First-principles data

* C17H12N2O3 (Cc): r²SCAN+rVV10 nearest neighbours (H–N) 1.02 Å, nearest neighbours (H–O) 1.02 Å, nearest neighbours (C–H) 1.08 Å, nearest neighbours (C–O) 1.22 Å, nearest neighbours (C–N) 1.33 Å, nearest neighbours (C–C) 1.37 Å